At the HSE06 level, trigonal LiGe2S (P-3m1) shows a total spin moment of 0.00 μB/formula unit.

According to r2SCAN+D4, rhombohedral platinum diphosphide (PtP2) (R-3m) has a total spin moment of 0.00 μB/formula unit.

According to r2SCAN+rVV10, monoclinic Tm4ScOsTe4 (Cm) (remark: 4f moments left out) has a total spin moment of 0.97 μB/formula unit.

According to r²SCAN, tetragonal Nb2InSb3 (P-4m2) has a total spin moment of 0.00 μB/formula unit.

According to r2SCAN+rVV10, rhombohedral Na2AuSb (R3m) has a total spin moment of 0.00 μB/formula unit.

At the r²SCAN level, tetragonal Cd3GeAs2S2 (I-4m2) shows a total spin moment of 0.00 μB/formula unit.

At the r2SCAN+rVV10 level, orthorhombic PdTa2Se5 (Cmcm) shows a total spin moment of 0.00 μB/formula unit.

At the HSE06 level, CaMg2Sb2 (P-3m1) shows a total spin moment of 0.00 μB/formula unit.

At the r²SCAN level, tetragonal CdFe2F8 (I422) shows a total spin moment of 0.00 μB/formula unit.

At the MS2 level, tetragonal MnZn3 (P4/mmm) shows a total spin moment of 0.00 μB/formula unit.

At the r²SCAN level, Hg5SeS4 (R3m) shows a total spin moment of 0.00 μB/formula unit.

According to r2SCAN+rVV10, monoclinic Ni2GaAlS5 (C2/m) has a total spin moment of 0.50 μB/formula unit.

According to optB86b-vdW, tetragonal LaRu2SiP (I4mm) has a total spin moment of 0.00 μB/formula unit.

At the r²SCAN level, tetragonal Pb2BrClF2 (P4mm) shows a total spin moment of 0.00 μB/formula unit.

At the r2SCAN+U level, orthorhombic vanadium pentoxide (V2O5) (Cmcm) shows a total spin moment of 0.00 μB/formula unit.

At the HSE06 level, rhombohedral sodium niobate (R3c) shows a total spin moment of 0.00 μB/formula unit.

According to r²SCAN, MnNiSe2 (P-3m1) has a total spin moment of 6.88 μB/formula unit.

According to PBEsol+SOC, triclinic Ba2LaRuO6 (P-1) (remark: another spin order may be lower) has a total spin moment of 2.97 μB/formula unit.

At the r²SCAN level, cubic Bi8Ni12O37 (P23) shows a total spin moment of 1.91 μB/formula unit.

At the r²SCAN level, orthorhombic MnPd14Ge (Amm2) shows a total spin moment of 0.00 μB/formula unit.

At the PBEsol level, C15 LaPt2 (Fd-3m) shows a total spin moment of 0.00 μB/formula unit.

At the HSE06 level, Cr2TaNbF12 (I4/mmm) (remark: another spin order may be lower) shows a total spin moment of 4.00 μB/formula unit.

At the r²SCAN level, rhombohedral LiMnIO6 (R-3) shows a total spin moment of 0.00 μB/formula unit.

At the PBE level, tetragonal Zr2Bi (I4/mmm) shows a total spin moment of 0.00 μB/formula unit.